DFT results

Calculations on monoclinic WNi4Pt3 in C2/m with r2SCAN meta-GGA yield an elastic constant (C44) of 132 GPa, an elastic constant (C55) of 87.7 GPa, an elastic constant (C66) of 141 GPa, an elastic constant (C15) of -43.5 GPa, an elastic constant (C25) of -2.0 GPa and an elastic constant (C35) of 12.9 GPa. With r2SCAN shifted to the HSE06 gap, we obtain for tetragonal Li2SrBe4O6 in P4/ncc a refractive index at 589 nm (across c) of 1.71 and a refractive index at 589 nm (along c) of 1.70. Calculations on a neutral Te monovacancy (V_Te) (3-fold site) in tetragonal Ti4SnTe8 in I-4m2 (26-atom cell, μi = μi(pure element)) with TM (remark: doubtful: it includes the strain energy of another functional's geometry) yield a formation energy of 3.35 eV. With r2SCAN meta-GGA, we obtain for W in contact with CdS(0001) an interface energy of 1.35 J/m². With r2SCAN meta-GGA, we obtain for tetragonal Tm2Cu2In in P4/mbm (remark: metallic, and in good metals electrons carry most of the heat) an electronic thermal conductivity by Wiedemann Franz at 300 K of 19 W/(m K), a bulk over shear modulus of 2.12, a longitudinal sound speed of 3.76 km/s, a transverse sound speed of 2.02 km/s, a mean sound speed of 2.26 km/s, a Debye temperature of 248 K and a minimum lattice thermal conductivity of 0.59 W/(m K). With r2SCAN meta-GGA, we obtain for monoclinic TlLa4AlTiTa4O20 in P21 a magnetic moment of 0.00 μB/atom. With SevenNet-0 (machine-learned potential), we obtain for rhombohedral Y2Ru3Pt in R-3m (remark: without LO-TO splitting) a highest zone-center phonon of 265 cm-1. With r2SCAN + SOC, we obtain for hole carriers in rhombohedral CdS in R3m a Seebeck coefficient at 600 K (doping 1e+18 per cm³) of 677 μV/K, a Seebeck coefficient at 600 K (doping 1e+19 per cm³) of 479 μV/K, a Seebeck coefficient at 600 K (doping 1e+20 per cm³) of 285 μV/K and a Seebeck coefficient at 600 K (doping 1e+21 per cm³) of 118 μV/K. Calculations on zinc-blende BP in F-43m (+4.5% shear strain between [001] and [110]) with HSE06+BSE yield a refractive index at 589 nm with excitons of 3.227. Experiment gives unstrained BP (F-43m) a refractive index of 3 (at 632.8 nm, 298 K, Brewster angle). Calculations on tetragonal Ti4VC4 in I4/m with r2SCAN meta-GGA yield a formation energy of -0.87 eV/atom. With r2SCAN shifted to the HSE06 gap, we obtain for cubic La3Sc5O12 in Ia-3d an onset of direct absorption at 10 per μm of 6.36 eV, a direct absorption at 589 nm of 0.00 per μm and an efficiency of an ideal solar cell 0.5 μm thick by direct absorption of 0.0 %. Calculations on orthorhombic Ag2SeO4(011) grown on orthorhombic Sr2Nb2O7(010) with r2SCAN+rVV10 with HSE06 band edges yield a valence offset (film less substrate) of 0.999 eV and a conduction offset (film less substrate) of -1.02 eV. With r2SCAN+rVV10, we obtain for C10H12ClCuNO4 in P-1 a quadrupole coupling size (Cu) of 86.4 MHz, a highest NQR line (Cu) of 43.2 MHz, a field gradient Vzz (Cl) of 36.2 ×10²¹ V/m², a field gradient's asymmetry (Cl) of 0.03, a quadrupole coupling size (Cl) of 71.4 MHz and a highest NQR line (Cl) of 35.7 MHz. With r2SCAN meta-GGA, we obtain for hexagonal Mg3RhIr2Sn3 in P-62m a formation energy of -0.41 eV/atom. Calculations on hole carriers in orthorhombic Li3NbO4 in Pmn21 with HSE06 + SOC (remark: The holes are so heavy that they may hop rather than move in bands, which the calculation assumes) yield a Seebeck coefficient at 600 K (doping 1e+18 per cm³) of 889 μV/K, a Seebeck coefficient at 600 K (doping 1e+19 per cm³) of 691 μV/K, a Seebeck coefficient at 600 K (doping 1e+20 per cm³) of 493 μV/K and a Seebeck coefficient at 600 K (doping 1e+21 per cm³) of 297 μV/K. Calculations on monoclinic CuZnCoFeS4 in P2 with r2SCAN+rVV10 yield a density of 4.26 g/cm³, an energy above competing phases of 9 meV/atom and a cohesive energy of 4.13 eV/atom.